Computed values

Task: estimate the DFT-r2SCAN result for NbRu3N4 (Pm-3m, cubic) (remark: doubtful).
Answer: unit-cell volume (Z = 1) 81.08 Å³ and volume per atom 10.13 Å³

Task: estimate the DFT-r2SCAN result for PdY3H5 (Pmmm, orthorhombic).
Answer: unit-cell volume (Z = 1) 115.6 Å³

Q: What does DFT (LDA) give for AlGaIn3P5 (Cm, monoclinic)?
A: The unit-cell volume is 454.6 Å³ and the number of atoms in the cell is 20.

Q: What does DFT-r2SCAN give for C36 TaCo2 (P63/mmc)?
A: The unit-cell volume (24 atoms) is 307.4 Å³.

Q: What does DFT-PBEsol give for zinc oxide?
A: The unit-cell volume is 47.12 Å³ and the number of atoms in the cell is 4.

Q: What does DFT-r2SCAN give for hcp rhodium (P63/mmc, hexagonal)?
A: The unit-cell volume (2 atoms) is 27.54 Å³.

Task: estimate the PET-OMat-S (machine-learned potential) result for LaMg6Al2 (P4/mmm).
Answer: unit-cell volume (9 atoms) 211.8 Å³

Task: estimate the DFT-HSE06 result for La2ZrScBiSb (Imm2).
Answer: unit-cell volume (Z = 2) 348.3 Å³

Task: estimate the DFT (LDA) result for Nb2InScS8 (P2, monoclinic).
Answer: unit-cell volume 240.6 Å³, number of formula units Z 1 and volume per atom 20.05 Å³

Task: estimate the PET-OMat-S (machine-learned potential) result for Fe2KS2 (I4/mmm, tetragonal).
Answer: unit-cell volume 171.1 Å³ and number of atoms in the cell 10

Task: estimate the DFT-r2SCAN result for Y3AlIn2O9 (Cc).
Answer: unit-cell volume (60 atoms) 789.3 Å³

Task: estimate the MACE-MPA-0 (machine-learned potential) result for fcc potassium.
Answer: unit-cell volume (4 atoms) 309.1 Å³

Task: estimate the DFT-PBEsol result for Co2CaS4 (Fd-3m, cubic).
Answer: unit-cell volume 992.3 Å³ and number of formula units Z 8

Q: What does DFT-r2SCAN give for LiGe3SbTe5 (R3m, rhombohedral)?
A: The unit-cell volume (hexagonal axes) is 842.4 Å³ and the number of formula units Z is 3.

Q: What does DFT-PBE give for Sn2AlLiO6 (Pmm2, orthorhombic)?
A: The unit-cell volume is 126.0 Å³ and the number of formula units Z is 1.

Q: What does DFT-PBEsol give for Ag2Ba2SeTeF2 (P4mm, tetragonal)?
A: The unit-cell volume (8 atoms) is 181.5 Å³ and the volume per atom is 22.68 Å³.

Task: estimate the vdW-DF2 result for VWO4 (P21, monoclinic).
Answer: unit-cell volume (Z = 2) 134.2 Å³

Q: What does PET-OMAD-S (machine-learned potential) give for SnAlN2Br (I-4m2, tetragonal)?
A: The unit-cell volume (10 atoms) is 155.3 Å³ and the volume per atom is 15.53 Å³.

Q: What does DFT-r2SCAN give for AlAuZr (P-6m2, hexagonal)?
A: The unit-cell volume (Z = 2) is 112.1 Å³ and the volume per atom is 18.68 Å³.

Task: estimate the DFT-PBEsol result for CrPt4Ni3 (I4/mmm).
Answer: unit-cell volume 207.5 Å³ and number of formula units Z 2

Task: estimate the DFT-r2SCAN result for USb2 (P4/nmm).
Answer: unit-cell volume (6 atoms) 167.8 Å³

Task: estimate the DFT-r2SCAN result for InAs3O9 (P-1, triclinic).
Answer: unit-cell volume (Z = 2) 439.7 Å³

Q: What does DFT-PBEsol give for NiTiY2Si2 (P-4m2, tetragonal)?
A: The unit-cell volume is 110.6 Å³, the number of atoms in the cell is 6 and the volume per atom is 18.44 Å³.

Q: What does OFR2 give for ZnInHf (P4/nmm, tetragonal)?
A: The unit-cell volume is 122.0 Å³ and the number of atoms in the cell is 6.

Task: estimate the DFT-r2SCAN result for Pt4CaB (P6/mmm, hexagonal).
Answer: unit-cell volume 194.5 Å³, number of formula units Z 2 and volume per atom 16.21 Å³

Q: What does PET-OMat-S (machine-learned potential) give for TaW (P2/m)?
A: The unit-cell volume is 136.7 Å³, the number of formula units Z is 4 and the volume per atom is 17.09 Å³.

Q: What does DFT-r2SCAN give for TiMg2CeN4 (Pmn21, orthorhombic)?
A: The unit-cell volume (Z = 2) is 216.3 Å³.

Task: estimate the r2SCAN+rVV10 result for AuCu3-type Sn3Th.
Answer: unit-cell volume 105.2 Å³ and number of formula units Z 1

Q: What does MACE-MPA-0 (machine-learned potential) give for Zn2Pb3S5 (I4/mmm, tetragonal)?
A: The unit-cell volume is 478.4 Å³, the number of formula units Z is 2 and the volume per atom is 23.92 Å³.

Task: estimate the DFT-r2SCAN result for rhodium diantimonide (Pa-3, cubic).
Answer: unit-cell volume (Z = 4) 266.4 Å³

Task: estimate the DFT-PBEsol result for Ta2W (I4/mmm).
Answer: unit-cell volume 101.4 Å³ and number of atoms in the cell 6

Task: estimate the CHGNet 0.3.0 (machine-learned potential) result for Mn4Ni3Pd (Im-3m).
Answer: unit-cell volume (Z = 2) 210.0 Å³ and volume per atom 13.13 Å³